First-principles data

La4Bi2O9 [P1, triclinic], Bi_i
functional: r²SCAN with HSE06 band edges
remark: further charges may be stable
ZPL (h⁺ capture at q = -1): 1.91 eV
lattice reorganization energy λ (h⁺ capture, initial q = -1): 0.67 eV
vertical emission energy for radiative hole capture by the -1 state: 1.24 eV
spectral width of the emission at T = 300 K (h⁺ capture, initial q = -1): 0.47 eV

SbO2F [Cc, monoclinic], S_F
functional: r²SCAN with HSE06 band edges
remark: further charges may be stable
ZPL (h⁺ capture at q = -1): 2.94 eV
lattice reorganization energy λ (h⁺ capture, initial q = -1): 0.98 eV
mean phonon energy ħω for hole capture at q = -1: 46 meV
Huang–Rhys factor (lower bound) for hole capture in the -1 charge state: 21.1
crossing-point barrier for nonradiative multiphonon hole capture by the center in charge state -1: 0.99 eV
vertical emission energy for radiative hole capture by the -1 state: 1.96 eV

Ba2LaSbO6 [R-3, rhombohedral], Mn_Sb
functional: r²SCAN with HSE06 band edges
ZPL (h⁺ capture at q = -2): 4.09 eV
lattice reorganization energy λ (h⁺ capture, initial q = -2): 1.20 eV
mean phonon energy ħω for hole capture at q = -2: 58 meV
Huang–Rhys factor (lower bound) for hole capture in the -2 charge state: 20.6
vertical emission energy for radiative hole capture by the -2 state: 2.89 eV

orthorhombic As2O5, Mo_As, Wyck. 4a, frac. coords. 0.12 0.65 0.9
functional: r²SCAN with HSE06 band edges
ZPL (h⁺ capture at q = 0): 2.70 eV
lattice reorganization energy λ (h⁺ capture, initial q = 0): 0.91 eV
mean phonon energy ħω for hole capture at q = 0: 91 meV
vertical emission energy for radiative hole capture by the 0 state: 1.79 eV
spectral width of the emission at T = 300 K (h⁺ capture, initial q = 0): 0.70 eV

Pb6B10O21 [P-1], Ge on B's site, site 2i at 0.44 0.57 0.8
functional: r²SCAN with HSE06 band edges
ZPL (h⁺ capture at q = -2): 4.12 eV
lattice reorganization energy λ (h⁺ capture, initial q = -2): 1.14 eV
mean phonon energy ħω for hole capture at q = -2: 39 meV
crossing-point barrier for nonradiative multiphonon hole capture by the center in charge state -2: 1.93 eV
vertical emission energy for radiative hole capture by the -2 state: 2.97 eV
spectral width of the emission at T = 300 K (h⁺ capture, initial q = -2): 0.62 eV

alpha-La2W2O9, La_i
functional: r²SCAN with HSE06 band edges
ZPL (h⁺ capture at q = +2): 3.47 eV
lattice reorganization energy λ (h⁺ capture, initial q = +2): 0.63 eV
mean phonon energy ħω for hole capture at q = +2: 76 meV
Huang–Rhys factor (lower bound) for hole capture in the +2 charge state: 8.3
crossing-point barrier for nonradiative multiphonon hole capture by the center in charge state +2: 3.19 eV
vertical emission energy for radiative hole capture by the +2 state: 2.84 eV

Ca2PtSnO6 [P21/c, monoclinic], vanadium at the Sn position
functional: r²SCAN with HSE06 band edges
ZPL (h⁺ capture at q = 0): 1.38 eV
lattice reorganization energy λ (h⁺ capture, initial q = 0): 0.37 eV
mean phonon energy ħω for hole capture at q = 0: 66 meV
Huang–Rhys factor (lower bound) for hole capture in the 0 charge state: 5.7
crossing-point barrier for nonradiative multiphonon hole capture by the center in charge state 0: 0.68 eV
vertical emission energy for radiative hole capture by the 0 state: 1.01 eV

high-temperature La2WO6, La_i
functional: r²SCAN with HSE06 band edges
remark: further charges may be stable
ZPL (h⁺ capture at q = +2): 3.25 eV
lattice reorganization energy λ (h⁺ capture, initial q = +2): 0.96 eV
mean phonon energy ħω for hole capture at q = +2: 71 meV
Huang–Rhys factor (lower bound) for hole capture in the +2 charge state: 13.5
crossing-point barrier for nonradiative multiphonon hole capture by the center in charge state +2: 1.38 eV
vertical emission energy for radiative hole capture by the +2 state: 2.29 eV

Ca2ZnO3 [Cmc21], Li on Ca's site
functional: r²SCAN with HSE06 band edges
remark: further charges may be stable
zero-phonon line for electron capture in charge state 0: 2.94 eV
Franck–Condon shift for electron capture at charge 0: 0.80 eV
average vibrational quantum for electron capture by a centre of charge 0: 57 meV
S (Huang–Rhys, lower bound) for e⁻ capture at q = 0: 14.1
classical barrier for nonradiative electron capture in the 0 charge state: 1.45 eV
photoluminescence peak energy for radiative recombination of a conduction-band electron with the defect in charge state 0: 2.15 eV

ScWN3 [P21/m, monoclinic], v_W
functional: r²SCAN with HSE06 band edges
remark: further charges may be stable
ZPL (h⁺ capture at q = +1): 1.57 eV
lattice reorganization energy λ (h⁺ capture, initial q = +1): 0.72 eV
mean phonon energy ħω for hole capture at q = +1: 57 meV
Huang–Rhys factor (lower bound) for hole capture in the +1 charge state: 12.5
vertical emission energy for radiative hole capture by the +1 state: 0.86 eV

YAG (Y3Al5O12) [Ia-3d], interstitial O
functional: r²SCAN with HSE06 band edges
ZPL (h⁺ capture at q = -2): 3.46 eV
lattice reorganization energy λ (h⁺ capture, initial q = -2): 1.37 eV
mean phonon energy ħω for hole capture at q = -2: 52 meV
Huang–Rhys factor (lower bound) for hole capture in the -2 charge state: 26.2
crossing-point barrier for nonradiative multiphonon hole capture by the center in charge state -2: 0.79 eV
vertical emission energy for radiative hole capture by the -2 state: 2.08 eV

β-TeO3, Cu_i
functional: r²SCAN with HSE06 band edges
remark: further charges may be stable
zero-phonon line for electron capture in charge state +3: 1.67 eV
Franck–Condon shift for electron capture at charge +3: 0.80 eV
average vibrational quantum for electron capture by a centre of charge +3: 55 meV
S (Huang–Rhys, lower bound) for e⁻ capture at q = +3: 14.7

Mg2Ti3O8 [P63mc, hexagonal], Al_Ti
functional: r²SCAN with HSE06 band edges
remark: further charges may be stable
zero-phonon line for electron capture in charge state 0: 3.14 eV
Franck–Condon shift for electron capture at charge 0: 1.51 eV
average vibrational quantum for electron capture by a centre of charge 0: 59 meV
S (Huang–Rhys, lower bound) for e⁻ capture at q = 0: 25.4
classical barrier for nonradiative electron capture in the 0 charge state: 0.44 eV
photoluminescence peak energy for radiative recombination of a conduction-band electron with the defect in charge state 0: 1.63 eV

rock-salt PbTe [Fm-3m, cubic], O_Te
functional: r²SCAN+rVV10 with HSE06 band edges
ZPL (h⁺ capture at q = -2): 0.93 eV
lattice reorganization energy λ (h⁺ capture, initial q = -2): 0.40 eV
mean phonon energy ħω for hole capture at q = -2: 10 meV
Huang–Rhys factor (lower bound) for hole capture in the -2 charge state: 38.1
crossing-point barrier for nonradiative multiphonon hole capture by the center in charge state -2: 0.18 eV
vertical emission energy for radiative hole capture by the -2 state: 0.53 eV

CaSn2F6 [P-1, triclinic], v_F, Wyck. 2i, x/a = 0.14, y/b = 0.92, z/c = 0.4
functional: r²SCAN+rVV10 with HSE06 band edges
ZPL (h⁺ capture at q = 0): 2.99 eV
lattice reorganization energy λ (h⁺ capture, initial q = 0): 1.31 eV
mean phonon energy ħω for hole capture at q = 0: 26 meV
Huang–Rhys factor (lower bound) for hole capture in the 0 charge state: 50.4
crossing-point barrier for nonradiative multiphonon hole capture by the center in charge state 0: 0.54 eV
vertical emission energy for radiative hole capture by the 0 state: 1.68 eV

orthorhombic perovskite ScAlO3, Sc_Al
functional: r²SCAN with HSE06 band edges
ZPL (h⁺ capture at q = -1): 5.90 eV
lattice reorganization energy λ (h⁺ capture, initial q = -1): 0.54 eV
mean phonon energy ħω for hole capture at q = -1: 79 meV
Huang–Rhys factor (lower bound) for hole capture in the -1 charge state: 6.9
crossing-point barrier for nonradiative multiphonon hole capture by the center in charge state -1: 13.18 eV
vertical emission energy for radiative hole capture by the -1 state: 5.36 eV

PdGeS3 [C2/m, monoclinic], S_i
functional: r²SCAN+rVV10 with HSE06 band edges
remark: further charges may be stable
zero-phonon line for electron capture in charge state +2: 1.86 eV
Franck–Condon shift for electron capture at charge +2: 0.43 eV
average vibrational quantum for electron capture by a centre of charge +2: 24 meV
S (Huang–Rhys, lower bound) for e⁻ capture at q = +2: 17.9
classical barrier for nonradiative electron capture in the +2 charge state: 1.22 eV
photoluminescence peak energy for radiative recombination of a conduction-band electron with the defect in charge state +2: 1.44 eV

ZnSn2O5 [Cmcm, orthorhombic], Fe_Sn
functional: r²SCAN with HSE06 band edges
remark: further charges may be stable
ZPL (h⁺ capture at q = -1): 1.64 eV

Cs2LiScCl6 [R-3m, rhombohedral], Li_Sc, Wyck. 3a, frac. coords. 0 0 0
functional: r²SCAN+rVV10 with HSE06 band edges
remark: further charges may be stable
zero-phonon line for electron capture in charge state -1: 3.06 eV
Franck–Condon shift for electron capture at charge -1: 1.66 eV
average vibrational quantum for electron capture by a centre of charge -1: 30 meV
S (Huang–Rhys, lower bound) for e⁻ capture at q = -1: 54.9
classical barrier for nonradiative electron capture in the -1 charge state: 0.30 eV
photoluminescence peak energy for radiative recombination of a conduction-band electron with the defect in charge state -1: 1.40 eV

Ga2TeS2 [I41md, tetragonal], Te_Ga
functional: r²SCAN+rVV10 with HSE06 band edges
remark: further charges may be stable
zero-phonon line for electron capture in charge state 0: 1.65 eV
Franck–Condon shift for electron capture at charge 0: 0.50 eV
average vibrational quantum for electron capture by a centre of charge 0: 22 meV
S (Huang–Rhys, lower bound) for e⁻ capture at q = 0: 22.4
classical barrier for nonradiative electron capture in the 0 charge state: 0.66 eV
photoluminescence peak energy for radiative recombination of a conduction-band electron with the defect in charge state 0: 1.15 eV

SrY2O4 [Fd-3m, cubic], F_O
functional: r²SCAN with HSE06 band edges
remark: further charges may be stable
ZPL (h⁺ capture at q = -1): 5.06 eV
lattice reorganization energy λ (h⁺ capture, initial q = -1): 0.76 eV
mean phonon energy ħω for hole capture at q = -1: 49 meV
Huang–Rhys factor (lower bound) for hole capture in the -1 charge state: 15.6
crossing-point barrier for nonradiative multiphonon hole capture by the center in charge state -1: 6.12 eV
vertical emission energy for radiative hole capture by the -1 state: 4.31 eV

Rb2Bi2(SeO3)3F2 [Cm, monoclinic], N_O, Wyck. 2a, frac. coords. 0.94 0 0.42
functional: r²SCAN with HSE06 band edges
zero-phonon line for electron capture in charge state 0: 3.04 eV
Franck–Condon shift for electron capture at charge 0: 1.17 eV
average vibrational quantum for electron capture by a centre of charge 0: 48 meV
S (Huang–Rhys, lower bound) for e⁻ capture at q = 0: 24.5
classical barrier for nonradiative electron capture in the 0 charge state: 0.75 eV
photoluminescence peak energy for radiative recombination of a conduction-band electron with the defect in charge state 0: 1.87 eV

celsian-type BaAl2Ge2O8, F_O, Wyckoff site 8f, x = 0.05, y = 0.12, z = 0.99
functional: r²SCAN with HSE06 band edges
ZPL (h⁺ capture at q = -1): 3.91 eV
lattice reorganization energy λ (h⁺ capture, initial q = -1): 2.00 eV
mean phonon energy ħω for hole capture at q = -1: 48 meV
crossing-point barrier for nonradiative multiphonon hole capture by the center in charge state -1: 0.45 eV
vertical emission energy for radiative hole capture by the -1 state: 1.91 eV
spectral width of the emission at T = 300 K (h⁺ capture, initial q = -1): 0.86 eV

β-Si3N4, Na_Si
functional: DD-RSH-CAM
zero-phonon line for electron capture in charge state -2: 3.84 eV
Franck–Condon shift for electron capture at charge -2: 1.49 eV
photoluminescence peak energy for radiative recombination of a conduction-band electron with the defect in charge state -2: 2.36 eV
photoluminescence linewidth at 300 K for recombination of a conduction-band electron with the defect in charge state -2: 0.85 eV